Simulation summary

Q: What does r2SCAN give for the (100) surface plane of Sc$_2$ZrO (Cmmm, no. 65) (outermost layer Sc$_2$ZrO, subsurface Sc$_2$ZrO)?
A: The average surface stress (f$_{xx}$ + f$_{yy}$)/2 (positive in tension) is 2.1 N/m.

Task: estimate the r2SCAN result for a statistically disordered mixed crystal of Mn$_{3.75}$Zr$_{1.25}$Si$_3$ (P6$_3$/mcm, no. 193).
Answer: mean absolute spin magnetic moment within Mn atomic spheres 3.11 Bohr magnetons, mean absolute spin magnetic moment within Zr atomic spheres 0.15 Bohr magnetons and mean absolute spin magnetic moment within Si atomic spheres 0.12 Bohr magnetons

Task: estimate the r2SCAN result for Ag$_2$CuPdF$_6$ (P2$_1$/c, no. 14).
Answer: energy separation to the next valence band of the same spin 0.13 eV

Task: estimate the r2SCAN result for Sr$_4$Au$_2$O (I4/mmm, no. 139).
Answer: lightness in the CIE L*a*b* color space 79, a* (CIELAB colour) -1, b* 19 and C* value in CIELAB color space 19

Task: estimate the r2SCAN+rVV10 result for CuGeS$_3$ (P2$_1$/m, no. 11).
Answer: root-mean-square displacement of Cu along one axis at 0 K 0.051 Å, root-mean-square displacement of Ge along one axis at 0 K 0.043 Å and root-mean-square displacement of S along one axis at 0 K 0.056 Å

Q: What does PBEsol give for BaGa$_4$O$_7$ (Pmn2$_1$, no. 31)?
A: The onset of the high-absorption region (α ≥ 10/μm) is 3.963 eV, the R(589 nm) is 10.94 %, the RI at 589 nm is 1.988, the Im(ñ) at 589 nm is 0.000, the RI at 193 nm is 2.110 and the Im(ñ) at 193 nm is 0.599.

Task: estimate the r2SCAN+rVV10 result for Na$_2$AuSbCl$_6$ (P1, no. 1).
Answer: E above hull 68 meV atom⁻¹, atomization energy per atom 2.98 eV per atom, theoretical density 3.66 g/cm^3 and formation energy E$_f$ calculated with spin–orbit coupling (SOC) -1.290 eV per atom

Q: What does r2SCAN give for a neutral Nb monovacancy in Nb$_3$N$_2$ (R$\bar{3}$c, no. 167) (supercell of 40 atoms)?
A: The electronic DOS in a window of about ±0.4 eV centered on the Fermi energy is 0.366 states/eV per atom.

Task: estimate the r2SCAN result for Ag4Au3Zn (C2/m).
Answer: bare conduction-electron plasma energy E$_p$ 7.97 eV, minimum unscreened plasma energy over polarizations 7.52 eV, localised surface plasmon Q factor (−ε$_1$/ε$_2$) for 633 nm light 3.3, solar-weighted absorptance of an optically thick sample 16 %, VLT (10 nm film) 46 % and spectral extent of optical hyperbolicity 0.00 eV

Task: estimate the r2SCAN+rVV10 result for amorphous Se$_{0.8}$S$_{0.12}$In$_{0.08}$ (remark: a learned potential made the glass).
Answer: density (d) 4.243 g/cm^3, E-modulus 14.611 GPa, mean coordination 2.320, bond length averaged over all bonds 2.429 Å and E$_{form}$ -0.023 eV per atom

Task: estimate the r2SCAN result for ZnO (P3m1, no. 156).
Answer: frequency of the lowest Γ-point optical mode (negative values denote imaginary frequencies) 56.53 cm⁻¹

Q: What does r2SCAN give for CoFeAlSe4 (P4122)?
A: The principal EFG component V$_{zz}$ at the Co site is -1.67 ×10²¹ V/m², the asymmetry parameter η of the Co EFG tensor is 0.77, the magnitude of e²qQ/h at the Co site is 17.0 MHz, the highest NQR transition frequency for Co is 3.40 MHz, the principal EFG component V$_{zz}$ at the Fe site is 13.0 ×10²¹ V/m² and the asymmetry parameter η of the Fe EFG tensor is 0.50.